With r2SCAN + spin-orbit coupling, we obtain for SrIrIn4 (Pmma) (remark: The undoped crystal's own electrons and holes change the coefficient by 10 μV/K or more up to 10²¹ per cm³ at 300 K, up to 10²¹ at 600 K and up to 10²¹ at 900 K, and the second set's often at heavier doping and lower temperature too. Those values hang on the overlap, and on giving electrons and holes the same relaxation time. HSE06 gives these bands no gap) an intrinsic conductivity per unit relaxation time (σ/τ) at T = 300 K of 210 ×10¹⁸ per Ω m s, an intrinsic conductivity per unit relaxation time (σ/τ) at T = 600 K of 210 ×10¹⁸ per Ω m s and an intrinsic conductivity per unit relaxation time (σ/τ) at T = 900 K of 210 ×10¹⁸ per Ω m s.
With r2SCAN + spin-orbit coupling, we obtain for Cu₂HgSnTe₃S (Cm, #8) (remark: The undoped crystal's own electrons and holes change the coefficient by 10 μV/K or more up to 10²⁰ per cm³ at 300 K, up to 10²⁰ at 600 K and up to 10²⁰ at 900 K, and the second set's often at heavier doping and lower temperature too. Those values, of which some even have their sign reversed, hang on the overlap, and on giving electrons and holes the same relaxation time. r2SCAN can close a real gap. HSE06 gives these bands a gap of 0.25 eV) an intrinsic conductivity per relaxation time σ/τ at 300 K along the least conductive axis of 3.8 ×10¹⁸ per Ω m s, an intrinsic conductivity per relaxation time σ/τ at 600 K along the least conductive axis of 5.4 ×10¹⁸ per Ω m s and an intrinsic conductivity per relaxation time σ/τ at 900 K along the least conductive axis of 8.1 ×10¹⁸ per Ω m s.
With HSE06 + spin-orbit coupling, we obtain for Cu2ZnGeTe3S (Cm) an undoped electrical conductivity over relaxation time along the best-conducting direction at 300 K of 0.00052 ×10¹⁸ per Ω m s, an undoped electrical conductivity over relaxation time along the best-conducting direction at 600 K of 0.072 ×10¹⁸ per Ω m s, an undoped electrical conductivity over relaxation time along the best-conducting direction at 900 K of 0.51 ×10¹⁸ per Ω m s, an undoped electrical conductivity over relaxation time along the second principal axis at 300 K of 0.00027 ×10¹⁸ per Ω m s, an undoped electrical conductivity over relaxation time along the second principal axis at 600 K of 0.041 ×10¹⁸ per Ω m s and an undoped electrical conductivity over relaxation time along the second principal axis at 900 K of 0.30 ×10¹⁸ per Ω m s.
With HSE06 + spin-orbit coupling, we obtain for Cd₂ZnO₃ (Imm2, #44) an intrinsic a-axis conductivity normalised by the relaxation time τ at 900 K of 0.0039 ×10¹⁸ per Ω m s, a relaxation-time-normalized electrical conductivity of the undoped crystal parallel to the b axis at 900 K of 0.0042 ×10¹⁸ per Ω m s and an intrinsic c-axis conductivity normalised by the relaxation time τ at 900 K of 0.0041 ×10¹⁸ per Ω m s.
With r2SCAN + spin-orbit coupling, we obtain for CdBe₄Te₅ (I4̄m2, #119) an intrinsic a-axis conductivity normalised by the relaxation time τ at 900 K of 5e-05 ×10¹⁸ per Ω m s.
With HSE06 + spin-orbit coupling, we obtain for BiIn₂Te₄ (P4/nnc, #126) an intrinsic a-axis conductivity normalised by the relaxation time τ at 600 K of 0.00021 ×10¹⁸ per Ω m s, an intrinsic a-axis conductivity normalised by the relaxation time τ at 900 K of 0.012 ×10¹⁸ per Ω m s, an intrinsic c-axis conductivity normalised by the relaxation time τ at 600 K of 3e-05 ×10¹⁸ per Ω m s and an intrinsic c-axis conductivity normalised by the relaxation time τ at 900 K of 0.0019 ×10¹⁸ per Ω m s.
With HSE06 + spin-orbit coupling, we obtain for YCuMgTe₃ (P2₁/m, #11) an undoped electrical conductivity over relaxation time along the best-conducting direction at 600 K of 0.0015 ×10¹⁸ per Ω m s, an undoped electrical conductivity over relaxation time along the best-conducting direction at 900 K of 0.047 ×10¹⁸ per Ω m s, an undoped electrical conductivity over relaxation time along the second principal axis at 600 K of 0.00075 ×10¹⁸ per Ω m s, an undoped electrical conductivity over relaxation time along the second principal axis at 900 K of 0.022 ×10¹⁸ per Ω m s, an intrinsic conductivity per relaxation time σ/τ at 600 K along the least conductive axis of 0.00020 ×10¹⁸ per Ω m s and an intrinsic conductivity per relaxation time σ/τ at 900 K along the least conductive axis of 0.0058 ×10¹⁸ per Ω m s.
With r2SCAN + spin-orbit coupling, we obtain for Ti₃Ni₄Bi₂Sb₂ (I4̄2m, #121) (remark: The undoped crystal's own electrons and holes change the coefficient by 10 μV/K or more up to 10¹⁹ per cm³ at 600 K and up to 10²⁰ at 900 K, and the second set's often at heavier doping and lower temperature too. Those values, of which some even have their sign reversed, hang on the gap, and on giving electrons and holes the same relaxation time. HSE06 gives these bands a gap of 0.63 eV) an intrinsic a-axis conductivity normalised by the relaxation time τ at 300 K of 7.9e-05 ×10¹⁸ per Ω m s, an intrinsic a-axis conductivity normalised by the relaxation time τ at 600 K of 0.049 ×10¹⁸ per Ω m s, an intrinsic a-axis conductivity normalised by the relaxation time τ at 900 K of 0.52 ×10¹⁸ per Ω m s, an intrinsic c-axis conductivity normalised by the relaxation time τ at 300 K of 5.7e-05 ×10¹⁸ per Ω m s, an intrinsic c-axis conductivity normalised by the relaxation time τ at 600 K of 0.033 ×10¹⁸ per Ω m s and an intrinsic c-axis conductivity normalised by the relaxation time τ at 900 K of 0.38 ×10¹⁸ per Ω m s.
Calculations on CuCdGaS₃ (Cm, #8) with r2SCAN + spin-orbit coupling (remark: The undoped crystal's own electrons and holes change the coefficient by 10 μV/K or more up to 10¹⁸ per cm³ at 600 K and up to 10¹⁹ at 900 K, and the second set's often at heavier doping and lower temperature too. Those values, of which some even have their sign reversed, hang on the gap, and on giving electrons and holes the same relaxation time. r2SCAN usually makes a gap too narrow. HSE06 gives these bands a gap of 1.42 eV) yield an undoped electrical conductivity over relaxation time along the best-conducting direction at 600 K of 0.038 ×10¹⁸ per Ω m s, an undoped electrical conductivity over relaxation time along the best-conducting direction at 900 K of 0.37 ×10¹⁸ per Ω m s, an undoped electrical conductivity over relaxation time along the second principal axis at 600 K of 0.025 ×10¹⁸ per Ω m s, an undoped electrical conductivity over relaxation time along the second principal axis at 900 K of 0.24 ×10¹⁸ per Ω m s, an intrinsic conductivity per relaxation time σ/τ at 600 K along the least conductive axis of 0.022 ×10¹⁸ per Ω m s and an intrinsic conductivity per relaxation time σ/τ at 900 K along the least conductive axis of 0.22 ×10¹⁸ per Ω m s.
With r2SCAN + spin-orbit coupling, we obtain for TaNiTe₅ (Cmcm, #63) (remark: The undoped crystal's own electrons and holes change the coefficient by 10 μV/K or more up to 10²¹ per cm³ at 300 K, up to 10²¹ at 600 K and up to 10²¹ at 900 K, and the second set's often at heavier doping and lower temperature too. Those values, of which some even have their sign reversed, hang on the overlap, and on giving electrons and holes the same relaxation time. r2SCAN can close a real gap. HSE06 gives these bands no gap) an intrinsic conductivity per unit relaxation time (σ/τ) at T = 300 K of 140 ×10¹⁸ per Ω m s, an intrinsic conductivity per unit relaxation time (σ/τ) at T = 600 K of 140 ×10¹⁸ per Ω m s and an intrinsic conductivity per unit relaxation time (σ/τ) at T = 900 K of 140 ×10¹⁸ per Ω m s.
With HSE06 + spin-orbit coupling, we obtain for BaSn₂O₃ (Imma, #74) an intrinsic conductivity per unit relaxation time (σ/τ) at T = 600 K of 3.2e-05 ×10¹⁸ per Ω m s and an intrinsic conductivity per unit relaxation time (σ/τ) at T = 900 K of 0.0036 ×10¹⁸ per Ω m s.
With r2SCAN + spin-orbit coupling, we obtain for chalcopyrite-type zinc germanium phosphide an intrinsic a-axis conductivity normalised by the relaxation time τ at 900 K of 0.0018 ×10¹⁸ per Ω m s and an intrinsic c-axis conductivity normalised by the relaxation time τ at 900 K of 0.0021 ×10¹⁸ per Ω m s.